Computed values

Calculations on In4Cu4Bi3Sb in P-43m with PET-OMat-S (machine-learned potential) yield a unit-cell volume (12 atoms) of 289.3 Å³ and a volume per atom of 24.10 Å³.